Calculated properties

formula, space group, method, result, lab value
In₃NPSb, P3m1, PET-OMat-S (machine-learned potential), bulk elastic modulus 53 GPa, -
rock salt MgS, -, PET-OMat-S (machine-learned potential), average lattice thermal conductivity at 300 K 14.84 W/(m·K); isotropic average of the lattice thermal conductivity tensor at 300 K in the absence of isotopic disorder 15.50 W/(m·K), -
NpSeTe, Immm, r2SCAN+rVV10, ρ 8.66 g/cc; formation energy ΔE_cp relative to the most competing phases -26 meV per atom; cohesive energy (E_coh) 4.86 eV/atom; N(E_F) 0.39 per eV per atom, -
YAB (YAl3(BO3)4), R32, PBE, ρ 3.64 g/cc; formation energy ΔE_cp relative to the most competing phases 1 meV per atom; cohesive energy (E_coh) 6.66 eV/atom, density = 3.7 g/cm³